formula & space group & system & theory & result \\
\hline
hafnium zinc nitride Hf$_2$ZnN & P6$_3$/mmc & - & r2SCAN, harmonic & ω$_{upper}$/ω$_{lower}$ of the lowest phonon gap (r2SCAN, 1 if none) 2.06; zero-point vibrational energy (ZPVE) from the r2SCAN meta-GGA 41.9 meV per atom; entropy of lattice vibrations at 298 K at the r2SCAN level 124.0 J/(mol K); volumetric heat capacity at 298 K in the harmonic approximation (r2SCAN) 2.341 MJ/(m³·K) \\
KTiON & Pca21 & - & r2SCAN, harmonic & ω$_{upper}$/ω$_{lower}$ of the lowest phonon gap (r2SCAN, 1 if none) 1.02; zero-point vibrational energy (ZPVE) from the r2SCAN meta-GGA 62.0 meV per atom; entropy of lattice vibrations at 298 K at the r2SCAN level 94.4 J/(mol K) \\
CsTe$_2$O$_6$ & R-3m & - & r2SCAN, harmonic & ω$_{upper}$/ω$_{lower}$ of the lowest phonon gap (r2SCAN, 1 if none) 1.02; zero-point vibrational energy (ZPVE) from the r2SCAN meta-GGA 60.4 meV per atom; entropy of lattice vibrations at 298 K at the r2SCAN level 212.4 J/(mol K) \\
MgSnO$_2$F$_2$ & Pmma & element: Sn & r2SCAN, harmonic & ω$_{upper}$/ω$_{lower}$ of the lowest phonon gap (r2SCAN, 1 if none) 1; zero-point vibrational energy (ZPVE) from the r2SCAN meta-GGA 65.0 meV per atom; entropy of lattice vibrations at 298 K at the r2SCAN level 112.2 J/(mol K); r2SCAN Sn-projected mean phonon frequency ⟨ω⟩ 218 cm^-1; r²SCAN average force constant of tin 454 N/m; square root of the one-axis MSD of tin atoms at 0 K calculated with the r²SCAN functional 0.0296 Å \\